Computed values

With r2SCAN, we obtain for Li₄Sn in R3̄m a cell volume (hexagonal axes, 15 atoms) of 269.7 Å³.

Calculations on Be₂AlSi₃O₅N₃ in Pm with r2SCAN yield a cell volume (Z = 1) of 137.6 Å³.

Calculations on FeRu₇ in Fm3̄m with r2SCAN yield a cell volume of 430.3 Å³ and a number of formula units Z of 4.

With rev-vdW-DF2, we obtain for Sn₃SSe₂Te₃ in P3m1 a cell volume of 256.0 Å³ and a number of atoms in the cell of 9.